r2SCAN+D3(BJ)-ATM run on ScAsO3 (R3m), on the lattice of YAsO3 finished: lowest optical phonon at the zone centre (negative if imaginary) = 144.0 cm⁻¹, mean electronic relative permittivity = 3.626, long-wavelength refractive index (mean over directions) = 1.904, birefringence (extraordinary less ordinary index) = -0.171